[PBE0] monoclinic BaBeO₄Si (space group Cm, monoclinic): magnetic moment per formula unit = 0.00 μB
[GGA-PBE] trirutile-type LiMoNbO₆: magnetic moment per formula unit = 0.00 μB
[r2SCAN+rVV10] cubic Cl₆In₂NaSc (space group Fm3̄m, cubic): magnetic moment per formula unit = 0.00 μB
[r2SCAN meta-GGA] CsH (space group I41/amd): magnetic moment per formula unit = 0.00 μB
[LAK] monoclinic K₂Na₃P₃Si (space group P2₁/c, monoclinic): magnetic moment per formula unit = 0.00 μB
[r2SCAN+rVV10] Te4O9 (space group R-3): magnetic moment per formula unit = 0.00 μB
[r2SCAN meta-GGA] GeS (space group P-421m): magnetic moment per formula unit = 0.00 μB
[r2SCAN meta-GGA] cubic CoGaMnTi (space group F4̄3m, cubic) (remark: doubtful): magnetic moment per formula unit = 3.71 μB